Simulation summary

Within r²SCAN0, β-GaS (P63/mmc) (-0.75% uniaxial strain along [11-20]) is found to have a calculated band gap Eg of 3.41 eV. Measurements on unstrained GaS (P63/mmc) find a band gap of 2.5 eV.
A (112) slab of tetragonal LiPb3 (I4/mmm) was studied in DFT-r2SCAN, where its r2SCAN molecular adsorption energy of H2O equals -0.66 eV.
Within DFT-r2SCAN, tetragonal Ca2Pd3AuAl4 (P-4m2) is found to have an elastic shear modulus of 19.7 GPa, a Young's modulus (Y) of 55.1 GPa, a Poisson's ratio (μ) of 0.40, a crystal density of 6.07 g/cc, a bulk modulus of elasticity of 91.9 GPa and a universal elastic anisotropy index of 1.5.
hexagonal Mg3Rh3CuGa2 (P-62m) was studied in DFT-r2SCAN, where its DOS(EF) equals 0.30 per eV per atom.